First-principles data

We ran Boltzmann equation in r2SCAN+rVV10 on Sr4SeS3 (space group C2/m) and found that its Wigner coherence term as a fraction of the total lattice thermal conductivity at 300 K (r2SCAN, Boltzmann transport) is 2.00 %, its lattice thermal conductivity anisotropy ratio κ$_{max}$/κ$_{min}$ at 300 K (BTE, r2SCAN) is 1.20, its smallest eigenvalue of the κ$_L$ tensor at 300 K (r2SCAN-BTE) is 6.73 W/m·K, its average frequency-normalised phonon linewidth at 300 K (Boltzmann transport, r2SCAN) is 1.00 % and its lattice thermal conductivity (κ$_{xx}$ + κ$_{yy}$ + κ$_{zz}$)/3 at 300 K (r2SCAN, BTE) is 7.46 W/m·K.
When orthorhombic distrontium silicide is calculated with Boltzmann equation in r2SCAN, the Wigner coherence term as a fraction of the total lattice thermal conductivity at 300 K (r2SCAN, Boltzmann transport) is 9.00 %, the lattice thermal conductivity anisotropy ratio κ$_{max}$/κ$_{min}$ at 300 K (BTE, r2SCAN) is 1.19, the smallest eigenvalue of the κ$_L$ tensor at 300 K (r2SCAN-BTE) is 1.39 W/m·K, the average frequency-normalised phonon linewidth at 300 K (Boltzmann transport, r2SCAN) is 2.20 % and the lattice thermal conductivity (κ$_{xx}$ + κ$_{yy}$ + κ$_{zz}$)/3 at 300 K (r2SCAN, BTE) is 1.52 W/m·K.
When pyrochlore Pt$_2$In$_2$O$_7$ is calculated with Boltzmann equation in r2SCAN, the Wigner coherence term as a fraction of the total lattice thermal conductivity at 300 K (r2SCAN, Boltzmann transport) is 2.63 %, the lattice thermal conductivity anisotropy ratio κ$_{max}$/κ$_{min}$ at 300 K (BTE, r2SCAN) is 1.00, the smallest eigenvalue of the κ$_L$ tensor at 300 K (r2SCAN-BTE) is 15.87 W/m·K, the average frequency-normalised phonon linewidth at 300 K (Boltzmann transport, r2SCAN) is 1.20 % and the Tr(κ$_L$)/3 (r2SCAN, T = 300 K) is 15.9 W/m·K.